We ran r2SCAN+rVV10 on Rb2GeCl4 (P2_12_12, no. 18) and found that its hole self-trapping energy is 0.92 eV and its self-trapped hole level depth is 2.31 eV.
We ran r²SCAN on SrGa2O4 (P2_1, no. 4) and found that its hole self-trapping energy is 1.01 eV and its self-trapped hole level depth is 2.34 eV.